Computed values

formula & symmetry & functional & result \\
\hline
Sc2PdAl8 & P4/mmm, no. 123 & r²SCAN & plasma frequency 4.9 eV; root-mean-square Fermi velocity 0.74 ×10⁶ m/s; ω_log 26 meV; coupling-weighted RMS phonon energy 29 meV; λ⟨ω²⟩ 210 meV²; median phonon energy weighted by α²F(ω)/ω 28 meV \\
BaIr2In9 & P6/mmm, no. 191 & r²SCAN & plasma frequency 2.8 eV; root-mean-square Fermi velocity 0.69 ×10⁶ m/s; density of states at the Fermi level for both spins 0.16 per eV per atom; dimensionless electron–phonon coupling (EPC) strength λ 0.23; electron–phonon transport coupling constant λtr 0.23; phonon energy at which the cumulative transport electron-phonon coupling reaches half its total 8.2 meV \\
YPdGa2 & Cmcm, no. 63 & r²SCAN & a-axis plasma energy 4.6 eV; b-axis plasma energy 4.3 eV; plasma energy along the c axis 4.4 eV \\
Dy3SnC & Pm-3m & r²SCAN & plasma frequency 3.3 eV; root-mean-square Fermi velocity 0.49 ×10⁶ m/s; density of states at the Fermi level for both spins 0.40 per eV per atom; dimensionless electron–phonon coupling (EPC) strength λ 0.29; electron–phonon transport coupling constant λtr 0.33; phonon energy at which the cumulative transport electron-phonon coupling reaches half its total 12 meV \\